monoclinic Ba₂Ni₃F₁₀ (barium nickel fluoride) [C2/m, monoclinic], at T = 300 K
functional: r2SCAN+U
median free path of the heat carriers: 12 nm
v_median of heat-carrying phonons: 2.3 km s⁻¹
median lifetime of the phonons responsible for heat conduction: 5.0 ps

LiSrB9O15 [R3c]
functional: r²SCAN
principal EFG component Vzz at the Li site: 0.046 ×10²¹ V/m²
ηQ(Li): 0.00
absolute value of the nuclear quadrupole coupling constant of lithium: 0.045 MHz
highest nuclear quadrupole resonance frequency of lithium: 0.022 MHz
principal EFG component Vzz at the Sr site: 5.60 ×10²¹ V/m²
ηQ(Sr): 0.00

monoclinic calcium pyrovanadate(0 1 0) surface [C2/m, monoclinic], Ca termination above 2 O, from the bulk band edges
functional: r²SCAN
valence band maximum below the vacuum level: 6.00 eV

TmFe4B [P6/mmm]
functional: GGA-PBEsol
room-temperature resistivity: 32.0 micro-ohm cm

trigonal HgSb₂ (mercury antimonide) [P3̄m1, trigonal]
functional: r2SCAN+rVV10
elastic shear modulus: 17 GPa
Young's modulus: 43 GPa

tetragonal manganese germanium diarsenide [I4̄2d, tetragonal], at the r2SCAN geometry
functional: HISS
computed min. direct gap: 2.25 eV

cubic intermetallic Pd₂ZrIn [Fm3̄m, cubic]
functional: r²SCAN
In 5p PDOS per atom integrated over occupied states: 2.4
centre of gravity of the occupied In 5p states with respect to the Fermi energy: -2.99 eV

amorphous Si₀.₆₂Ca₀.₃₈O₀.₇₆N₀.₅₇₃
functional: r2SCAN with HSE06's shift
remark: a learned potential made the glass
computed band gap energy by the Tauc method: 5.094 eV
index of refraction at 633 nm: 1.817